Computed values

GeHMe(NMe2)2, 100 °C by B3LYP-D3(BJ) → transition state energy ETS on the oxide surface -0.11 eV, reaction energy on the oxide surface -0.62 eV